| Compound | Space group | Method | Result |
|---|---|---|---|
| monoclinic Ag$_3$ZrF$_7$ | Cm, No. 8 | r2SCANh | volume of the unit cell (Z = 2) 322.7 Å³ |
| monoclinic GaGeSi$_2$N$_5$ | P2$_1$/m, No. 11 | r2SCAN | unit cell volume 202.1 Å³; number of atoms in the cell 18 |
| SmBi4 | P4/nbm | r2SCAN+rVV10 | unit-cell volume (Z = 2) 327.9 Å³ |
| orthorhombic TeOF$_2$ | Pca2$_1$, No. 29 | rVV10 | cell volume V (Z = 4) 258.8 Å³; volume per atom 16.18 Å³ |
| Mg6SeS5 | C2/m | r2SCAN | unit cell volume (Z = 2) 434.2 Å³; volume per atom 18.09 Å³ |
| tetragonal YPd$_5$Al$_4$ | P4/mmm, No. 123 | PET-OMat-S (machine-learned potential) | cell volume V 158.4 Å³; number of formula units Z 1 |
| Pt2Pd3Cu | P4/mmm | HSE06 | unit cell volume (Z = 1) 86.93 Å³ |
| orthorhombic Ti$_2$NbCN$_2$ | Imm2, No. 44 | PBEsol | cell volume (12 atoms) 119.0 Å³ |
| CoFe | P4/nmm | PET-OMat-S (machine-learned potential) | volume of the conventional unit cell 45.39 Å³; number of atoms in the cell 4 |
| Tl2Ba3N4 | Pnna | r2SCAN | unit cell volume (Z = 4) 768.6 Å³ |
| diamond-cubic Ge | - | LDA | unit cell volume 178.7 Å³; number of atoms in the cell 8; volume per atom 22.34 Å³ |
| tetragonal BiFeO$_3$ | P4mm, No. 99 | r2SCAN+U+rVV10 | cell volume V 65.25 Å³; number of atoms in the cell 5 |
| trigonal InGa$_3$Te$_4$ | P3m1, No. 156 | PBE+D3(BJ) | cell volume V 248.3 Å³; number of formula units Z 1 |
| CaPtH3 | Pm-3m | PBE | conventional cell volume 52.35 Å³; number of formula units Z 1 |
| orthorhombic TaNiP | Pnma, No. 62 | PBEsol | unit cell volume 151.4 Å³; number of atoms in the cell 12; volume per atom 12.62 Å³ |
| monoclinic TiSiO$_4$ | P2, No. 3 | PBE | conventional cell volume (Z = 3) 298.2 Å³ |
| tetragonal LaCoCuGe$_2$ | I$\bar{4}$m2, No. 119 | r2SCAN | unit cell volume 179.2 Å³; number of atoms in the cell 10 |
| Cd4SSe2Te | P-4m2 | PBEsol | conventional cell volume 227.7 Å³; number of formula units Z 1; volume per atom 28.46 Å³ |
| TiWSi | Fmmm | r2SCAN | unit cell volume 354.0 Å³; number of formula units Z 8; volume per atom 14.75 Å³ |
| tetragonal Mn$_2$CoPdN | P4/mmm, No. 123 | r2SCAN | cell volume (Z = 1) 60.25 Å³ |
| trigonal PbMg$_2$Cl$_6$ | P$\bar{3}$1m, No. 162 | LDA | unit cell volume 212.4 Å³; number of atoms in the cell 9 |
| orthorhombic TlYF$_6$ | Amm2, No. 38 | HSE06 | unit-cell volume (Z = 2) 191.7 Å³ |
| K2AuCuTe2 | C2/m | LDA | volume of the unit cell 374.8 Å³; number of atoms in the cell 12 |
| Nb2MoAl | Fm-3m | PET-OMat-S (machine-learned potential) | unit-cell volume 271.8 Å³; number of formula units Z 4 |